Simulation summary

Crystal  Space group  Theory  Result
titanium oxide (Ti₃O₅)  P2/c, No. 13  r2SCAN+U  electron effective mass for density of states calculations 6.2 mₑ; 300 K effective density of conduction-band states NC 3.9e+20 cm^-3; energy of the next same-spin conduction band above the lowest conduction band 0.06 eV; mh* 8.1 mₑ; mdh* 9.4 mₑ; 300 K effective density of valence-band states NV 7.2e+20 cm^-3
CH₃NdO₇S  P4₁, No. 76  r2SCAN+rVV10  electron effective mass for density of states calculations 7.5 mₑ; 300 K effective density of conduction-band states NC 5.2e+20 cm^-3; CB1–CB2 separation 0.01 eV; mh* 4.1 mₑ; mdh* 3.6 mₑ; 300 K effective density of valence-band states NV 1.7e+20 cm^-3
lanthanum aluminum tungsten oxide (LaAlWO₆)  P312, No. 149  r2SCAN  electron effective mass for density of states calculations 1.4 mₑ; 300 K effective density of conduction-band states NC 4.1e+19 cm^-3; CB1–CB2 separation 0.58 eV; mh* 3.8 mₑ; mdh* 5.1 mₑ; 300 K effective density of valence-band states NV 2.9e+20 cm^-3
potassium zirconium sulfide (K₂ZrS₃)  Cmcm, No. 63  r2SCAN+rVV10  electron effective mass for density of states calculations 1.2 mₑ; 300 K effective density of conduction-band states NC 3.4e+19 cm^-3; CB1–CB2 separation 1.08 eV; mh* 0.88 mₑ; mdh* 1.6 mₑ; 300 K effective density of valence-band states NV 5.2e+19 cm^-3